compound  space group  system  theory  remark  result
Nb$_3$SiC  #63  -  r2SCAN meta-GGA  -  energy of the highest-frequency phonon mode 85 meV
K2ZnSi2O6  C222_1  -  r2SCAN meta-GGA  -  rms vibrational amplitude of potassium along a single axis at T = 0 K 0.064 Å; rms vibrational amplitude of zinc along a single axis at T = 0 K 0.043 Å; rms vibrational amplitude of silicon along a single axis at T = 0 K 0.044 Å; rms vibrational amplitude of oxygen along a single axis at T = 0 K 0.061 Å
TiPdTe$_2$  #14  -  r²SCAN+rVV10  -  area-normalized exfoliation energy 21.8 meV/Å^2
niobium in contact with zinc oxide (000$\bar{1}$)  -  -  r2SCAN meta-GGA  -  areal energy density of the interface -2.56 J/m^2
Na2PbGeBr6  R3  at 3 GPa  r2SCAN meta-GGA  -  density ρ 4.720 g/cm³; average nearest-neighbor distance 2.780 Å; Na-site bond length averaged over the 6 nearest neighbours 2.841 Å
(010) CrAlY$_2$O$_6$ surface  #14  terminated by 2 O, with Y beneath  r²SCAN+U  -  E − E$_{VBM}$ of occupied surface states 0.30 eV; lowest empty surface level below the bottom of the conduction band 1.10 eV; mean tensile surface stress (τ$_{11}$ + τ$_{22}$)/2 1.0 N/m
In$_{0.79}$W$_{0.13}$Si$_{0.08}$O$_{1.73}$ glass  -  -  r²SCAN+rVV10  a learned potential made the glass; this method failed its lab check; its conductivities tend to be low  thermal conductivity at 600 K from Allen-Feldman theory 0.750 W m⁻¹ K⁻¹
Pd$_4$MgSr$_2$Sb$_3$  #115  neutral Pd monovacancy (site 1 of 3), 30-atom cell, from the pure elements  OFR2  doubtful: it includes the strain energy of another functional's geometry  ΔE$_f$ 1.12 eV
SnPdRhHf  #216  -  r2SCAN meta-GGA  -  ε″ (interband, 3 eV) 11; ε″ (interband, 5 eV) 15
CdTeO3  P21/c  -  r2SCAN meta-GGA  -  average Bader volume of Cd 14.8 Å³; average Bader volume of Te 18.8 Å³; average Bader volume of O 14.1 Å³
Ni2ZnSi  P4/mmm  -  r2SCAN meta-GGA  -  11 component of the elastic stiffness tensor in Voigt notation 243 GPa; 12 component of the elastic stiffness tensor in Voigt notation 165 GPa; 13 component of the elastic stiffness tensor in Voigt notation 150 GPa; 33 component of the elastic stiffness tensor in Voigt notation 214 GPa; 44 component of the elastic stiffness tensor in Voigt notation 106 GPa; 66 component of the elastic stiffness tensor in Voigt notation 95.8 GPa
BiTlMgCl$_6$  #149  -1.2% biaxial strain in the (11-20) plane  GGA-PBEsol  without LO-TO splitting  maximum zone-center phonon frequency (no LO-TO splitting) 273 cm-1
Ni$_9$Mn$_2$Nb  #123  -  r2SCAN meta-GGA  -  average Bader volume of Nb 12.0 Å³; average Bader volume of Mn 10.2 Å³; average Bader volume of Ni 11.8 Å³
Ca$_3$GeAs$_4$  #62  -  r²SCAN+rVV10  -  shortest Ge–As distance 2.36 Å; shortest Ca–As distance 2.88 Å
La$_2$MgTiO$_6$ (lanthanum magnesium titanate)  #148  -  r2SCAN meta-GGA  has imaginary modes  ion-clamped dielectric constant 4.85; ionic dielectric constant ε$_{ion}$ 40.1; index of refraction 2.20; Δn 0.064; normal-incidence reflectance below the band gap 0.141; α$_{el}$ 16.3 Å³ per formula unit
BaSr2Mg  P4mm  on the lattice of BaSr2Zn  HSE06 hybrid DFT  -  mean density of states in a window of roughly ±0.2 eV centred on E$_F$ 1.074 states/eV per atom; mean Fermi speed 2.250 10⁵ m/s
Mn2Fe5AlB2  P4/mbm  -  r2SCAN meta-GGA  -  number of electrons in occupied 3d states per Mn atom 5.5; centroid of the occupied Mn 3d PDOS (E$_F$ = 0) -3.11 eV; number of electrons in occupied 3d states per Fe atom 6.9; centroid of the occupied Fe 3d PDOS (E$_F$ = 0) -2.40 eV; number of electrons in occupied 3p states per Al atom 2.5; centroid of the occupied Al 3p PDOS (E$_F$ = 0) -3.91 eV
O-In-Ga-Zn glass (14.3 at.% In, 14.3 at.% Ga and 14.3 at.% Zn, balance O)  -  Re-on-Ga substitution, mean over sites  HSE06 hybrid DFT  this method failed its lab check; a learned potential made the glass  effective correlation energy U for charge state +2 0.75 eV; effective correlation energy U for charge state +1 0.35 eV
Y3Ru2In  P4/mmm  +1% uniaxial strain along [100]  HSE06 hybrid DFT  -  average volume per atom 21.9 A^3/atom
FrCrN2  Fd-3m  neutral Cr interstitial, 32-atom cell  r²SCAN+rVV10  -  mean density of states in a window of roughly ±0.4 eV centred on E$_F$ 0.294 states/eV per atom; DOS spin polarization near E$_F$ 30.64 %; net magnetic moment of the simulation cell (spin only) 11.78 μB; maximum atom-resolved spin moment 2.836 μB
C$_{11}$H$_{13}$NO$_3$S  #2  -  r²SCAN+rVV10  -  number of electrons in occupied 2p states per C atom 2.7; carbon 2p band centre (filled states only, valence band top at zero) -4.66 eV; number of electrons in occupied 1s states per H atom 0.7; hydrogen 1s band centre (filled states only, valence band top at zero) -5.28 eV; number of electrons in occupied 2p states per O atom 4.3; oxygen 2p band centre (filled states only, valence band top at zero) -4.16 eV
PtNi$_2$S$_4$  #74  -  r2SCAN meta-GGA  -  number of electrons in occupied 3d states per Ni atom 8.6; centroid of the occupied Ni 3d PDOS (E$_F$ = 0) -2.51 eV; number of electrons in occupied 5d states per Pt atom 8.3; centroid of the occupied Pt 5d PDOS (E$_F$ = 0) -4.66 eV; number of electrons in occupied 3p states per S atom 4.5; centroid of the occupied S 3p PDOS (E$_F$ = 0) -4.46 eV
SnMg$_4$Se$_6$  #9  Al-on-Sn substitution  r²SCAN+rVV10 with HSE06 band edges  -  ZPL energy for electron capture by the 0 charge state 1.68 eV; Franck–Condon relaxation energy on electron trapping by the 0 charge state 0.78 eV; ⟨ħω⟩ (e⁻ capture, initial q = 0) 25 meV; lower bound on the Huang–Rhys factor S for electron capture in charge state 0 31.5; classical activation energy for non-radiative electron capture by a centre of charge 0 0.26 eV; E$_{em}$ (radiative e⁻ capture, initial charge 0) 0.90 eV
CH$_4$AgClN$_2$S  #61  -  r²SCAN+rVV10  -  mean Bader effective charge Q$_B$ of Ag 0.48 e; mean Bader effective charge Q$_B$ of C 1.10 e; mean Bader effective charge Q$_B$ of N -1.30 e; mean Bader effective charge Q$_B$ of H 0.48 e; mean Bader effective charge Q$_B$ of S -0.18 e; mean Bader effective charge Q$_B$ of Cl -0.72 e